Task: estimate the PBE result for ScHfRu2 in P4/mmm.
Answer: conventional cell volume (4 atoms) 67.19 Å³

Q: What does r2SCAN give for TlIn3 in P4/mmm?
A: The unit cell volume (Z = 1) is 109.5 Å³.

Task: estimate the r2SCANh result for Ca15PbGe16O48 in Cm.
Answer: volume of the conventional unit cell (160 atoms) 1651 Å³ and volume per atom 10.32 Å³

Q: What does optB88-vdW give for fluorite-type F₂Hg?
A: The volume of the conventional unit cell is 177.0 Å³, the number of atoms in the cell is 12 and the volume per atom is 14.75 Å³.

Task: estimate the rVV10 result for C₃S₈ in P1̄.
Answer: unit-cell volume 449.5 Å³ and number of atoms in the cell 22

Task: estimate the PBEsol result for Al₅As₃Bi₃In in P3m1.
Answer: volume of the unit cell 337.7 Å³ and number of atoms in the cell 12

Task: estimate the r2SCAN+D4 result for Na3BiS4 in I-43m.
Answer: conventional cell volume (16 atoms) 369.3 Å³

Q: What does r2SCAN give for LaMg₆Y in P6̄m2?
A: The unit cell volume (8 atoms) is 210.0 Å³.